| crystal | symmetry | theory | signed inversion gap at the HSE06 level (positive if normal, negative if inverted) [eV] | energy gap Eg from HSE06 with spin-orbit interaction [eV] | topologically nontrivial band gap calculated with HSE06 [eV] |
|---|---|---|---|---|---|
| rhombohedral bismuth selenide | No. 166 | HSE06 with spin-orbit coupling | -0.11 | 0.11 | 0.00 |
| tetragonal Hg2GeTe4 | No. 82 | HSE06 with spin-orbit coupling | 0.65 | 0.51 | 0.00 |